First-principles data

Compound  Symmetry  Functional  Result
MgZnO2  #123  SevenNet-l3i5+D3(BJ) (machine-learned potential)  unit-cell volume (4 atoms) 38.67 Å³
Fe2P3O10Cl  #7  r2SCAN meta-GGA  cell volume V (Z = 2) 484.2 Å³